Simulation summary

Within r²SCAN with independent particles and HSE06's gap, (As2)(S6)2(As4O6)2 [R-3m] (gap: HSE06, wavelength: 589, thickness: 500) is found to have a polarization anisotropy of the absorption onset of 0.01 eV, an α(589 nm) of 0.00 per μm, a theoretical maximum solar cell efficiency for a film 500 nm thick of 1.7 %, an independent-particle electronic dielectric constant of 4.40 and an Abbe number of 14.5.
monoclinic MnB₂O₄ [P2₁/c] (gap: HSE06, wavelength: 589, thickness: 500) was studied in r²SCAN+U with independent particles and HSE06's gap, where its polarization anisotropy of the absorption onset equals 0.05 eV, its α(589 nm) equals 0.00 per μm, its theoretical maximum solar cell efficiency for a film 500 nm thick equals 0.0 %, its independent-particle electronic dielectric constant equals 3.09 and its Abbe number equals 74.7.
cubic AcGaO₃ [Pm3̄m] (gap: HSE06, wavelength: 365, thickness: 500) was studied in r²SCAN with independent particles and HSE06's gap, where its polarization anisotropy of the absorption onset equals 0.00 eV, its α(365 nm) equals 0.00 per μm, its theoretical maximum solar cell efficiency for a film 500 nm thick equals 0.0 %, its independent-particle electronic dielectric constant equals 4.15 and its Abbe number equals 49.7.
Within r²SCAN with independent particles and G0W0's gap, monoclinic ZrNbO₃N [P2₁/c] (gap: G0W0, wavelength: 589, thickness: 500) is found to have a polarization anisotropy of the absorption onset of 0.24 eV, an α(589 nm) of 0.00 per μm, a theoretical maximum solar cell efficiency for a film 500 nm thick of 2.9 %, an independent-particle electronic dielectric constant of 6.39 and an Abbe number of 14.3.